Calculated properties

- Pd-Cu-Al compound Pd2CuAl in P4/mmm, #123: r²SCAN hull distance 18 meV atom⁻¹, cohesive energy (E_coh) 4.54 eV atom⁻¹, total density of states (TDOS) at EF 0.18 per eV per atom, γ_bare 1.72 mJ/(mol K²), volumetric mass density 9.28 g/cc
- La8SnAs5 (lanthanum tin arsenide) in I-4, #82: r2SCAN+rVV10 hull distance 36 meV atom⁻¹, cohesive energy (E_coh) 5.20 eV atom⁻¹, total density of states (TDOS) at EF 0.82 per eV per atom, γ_bare 26.9 mJ/(mol K²), volumetric mass density 6.66 g/cc, heat of formation with spin-orbit effects included -1.442 eV atom⁻¹